## Zn-In compound Zn8In (I4/mmm, No. 139)
r2SCAN meta-GGA results
imaginary dielectric function ε2 (interband only) at 0.5 eV: 76
imaginary dielectric function ε2 (interband only) at 0.75 eV: 19
imaginary dielectric function ε2 (interband only) at 1 eV: 7.9
imaginary dielectric function ε2 (interband only) at 1.25 eV: 4.3
imaginary dielectric function ε2 (interband only) at 1.5 eV: 2.7
imaginary dielectric function ε2 (interband only) at 2 eV: 1.7

## Fm-3m Au(111) on P42/mnm MgH2(101)
r2SCAN+rVV10 results
remark: this method failed a lab check: work of separation
interfacial work of separation: 1.17 J/m²

## β-silicon nitride (P63/m, No. 176), +1.5% biaxial strain in the (0001) plane, other dimensions held
HSE06 hybrid DFT results
theoretical Eg: 5.88 eV
measured: unstrained Si3N4 (amorphous): band gap = 5.0 eV (298 K)

## Bi3InMo2O12 (bismuth indium molybdenum oxide) (C2/c, No. 15), vacancy on the molybdenum sublattice
r2SCAN with HSE06 band edges results
remark: further charges may be stable
E(-1/+1) - E_VBM: 1.61 eV
E_CBM - E(-1/+1): 2.34 eV
E(-2/-1) - E_VBM: 1.79 eV
E_CBM - E(-2/-1): 2.17 eV
E(-6/-2) - E_VBM: 2.25 eV
E_CBM - E(-6/-2): 1.71 eV

## ordered Cd0.75Hg0.25SbAs (R3m, No. 160), +1.5% biaxial strain in the (0001) plane
DFT (PBEsol) results
min. optical phonon freq. at Γ (imag. as negative): 30.91 1/cm

## ordered SbSe1.5S0.5 (Cm, No. 8)
SevenNet-0+D3(BJ) (machine-learned potential) results
volume per atom: 24.4 Å³/atom

## N5 Si3 Y1 (P212121, No. 19), electrons
HSE06 + SOC results
thermoelectric power at 600 K and a carrier density of 1e+18 cm⁻³: -768 μV K⁻¹
thermoelectric power at 600 K and a carrier density of 1e+19 cm⁻³: -570 μV K⁻¹
thermoelectric power at 600 K and a carrier density of 1e+20 cm⁻³: -372 μV K⁻¹
thermoelectric power at 600 K and a carrier density of 1e+21 cm⁻³: -179 μV K⁻¹

## Y-Mg-Ni compound YMg5Ni (Cmcm, No. 63)
r2SCAN meta-GGA results
unscreened free-carrier plasma energy ħω_p: 4.16 eV
lowest unscreened intraband plasma energy over electric-field directions: 3.27 eV
energy of the lowest-lying plasmon: 11.70 eV
Q_LSP (−ε′/ε″) at 633 nm: 0.71
total solar absorptance of an opaque surface: 26 %
luminous transmittance T_lum for a 10 nm thin film: 22 %